Simulation summary

revPBE run on Co3PdNi3 [R3] finished: unit cell volume (hexagonal axes, 21 atoms) = 247.7 Å³, volume per atom = 11.79 Å³
SevenNet-0 (machine-learned potential) run on LuC3O6H3 [R3m] finished: unit cell volume (hexagonal axes, 39 atoms) = 361.0 Å³, volume per atom = 9.257 Å³
hybrid DFT (HSE06) run on potassium lithium phosphide (KLi2P) [Pmmn] finished: unit cell volume (8 atoms) = 172.2 Å³
DFT-PBEsol run on lanthanum manganese silicide (LaMnSi) [P4/nmm] finished: unit cell volume (6 atoms) = 118.8 Å³
DFT (r2SCAN) run on barium thallium phosphide (Ba2TlP2) [Cmc2_1] finished: unit cell volume (Z = 4) = 659.4 Å³
DFT-PBEsol run on intermetallic AlW3 [P4/mmm] finished: unit cell volume = 61.26 Å³, number of atoms in the cell = 4
DFT-PBEsol run on Rb2SnCl4 [C2/m] finished: unit cell volume = 433.2 Å³, number of atoms in the cell = 14
SG4 run on tungsten diphosphide [C2/m] finished: unit cell volume (Z = 4) = 172.0 Å³
DFT (r2SCAN) run on PbZn3TeSe2S [Pm] finished: unit cell volume = 208.4 Å³, number of formula units Z = 1, volume per atom = 26.06 Å³
r2SCAN+rVV10 run on yttrium manganese telluride (Y2Mn2Te5) [C2/m] finished: unit cell volume = 592.2 Å³, number of atoms in the cell = 18
B3LYP run on triclinic copper(II) tungstate finished: unit cell volume = 143.4 Å³, number of atoms in the cell = 12
hybrid DFT (HSE06) run on orthorhombic perovskite SRO finished: unit cell volume (20 atoms) = 240.6 Å³, volume per atom = 12.03 Å³
DFT (r2SCAN) run on Li4SnSiS6 [P1] finished: unit cell volume = 248.9 Å³, number of formula units Z = 1, volume per atom = 20.74 Å³
r2SCAN+rVV10 run on chromium ruthenium oxide (CrRuO5) [P1] finished: unit cell volume (56 atoms) = 779.5 Å³
r2SCAN+rVV10 run on intermetallic YAu2 [I4/mmm] finished: unit cell volume (Z = 2) = 123.1 Å³, volume per atom = 20.52 Å³
DFT (r2SCAN) run on K2TbIO6 [Fm-3m] finished: unit cell volume = 561.6 Å³, number of formula units Z = 4, volume per atom = 14.04 Å³
r2SCAN+rVV10 run on cesium yttrium vanadium sulfide (CsYVS4) [P2_1/m] finished: unit cell volume (14 atoms) = 384.0 Å³
DFT (r2SCAN) run on potassium disilicate [Aea2] finished: unit cell volume = 590.8 Å³, number of atoms in the cell = 36
DFT-PBEsol run on boron nitride [R3m] finished: unit cell volume (hexagonal axes) = 176.2 Å³, number of formula units Z = 15
DFT (LDA) run on SiC [Pmma] finished: unit cell volume = 41.61 Å³, number of formula units Z = 2, volume per atom = 10.40 Å³
DFT (r2SCAN) run on intermetallic La2Zn3Ga5 [Ibam] finished: unit cell volume (Z = 4) = 784.8 Å³, volume per atom = 19.62 Å³
DFT-PBEsol run on zirconium nickel silicide (ZrNiSi2) [Pmn2_1] finished: unit cell volume (Z = 2) = 112.5 Å³
PET-OMAD-S (machine-learned potential) run on cadmium beryllium selenide (Cd3Be2Se5) [Imm2] finished: unit cell volume (Z = 2) = 460.2 Å³
DFT-PBEsol run on Hg3Cd3SSe5 [P3m1] finished: unit cell volume = 336.7 Å³, number of atoms in the cell = 12
DFT (r2SCAN) run on Sc3BPb [Pm-3m] finished: unit cell volume = 102.3 Å³, number of formula units Z = 1
DFT-PBE run on GePbC2 [R3m] finished: unit cell volume (hexagonal axes) = 217.5 Å³, number of atoms in the cell = 12, volume per atom = 18.13 Å³
hybrid DFT (HSE06) run on calcium metavanadate [C2/m] finished: unit cell volume = 272.6 Å³, number of formula units Z = 2
r2SCAN+U run on lithium yttrium cobalt fluoride (LiYCoF6) [P4_2nm] finished: unit cell volume = 228.8 Å³, number of atoms in the cell = 18
DFT (r2SCAN) run on ordered Sn0.5Si0.5O2 [P6_3mc] finished: unit cell volume (12 atoms) = 267.2 Å³
optB88-vdW run on ZnSO4·7H2O [P212121] finished: unit cell volume = 950.4 Å³, number of atoms in the cell = 108
vdW-DF-cx run on intermetallic Ti6Nb2VZn3 [Cmmm] finished: unit cell volume (Z = 2) = 377.4 Å³, volume per atom = 15.72 Å³
MS1 run on calcium iridium hydride (Ca2IrH5) [I4mm] finished: unit cell volume (16 atoms) = 191.7 Å³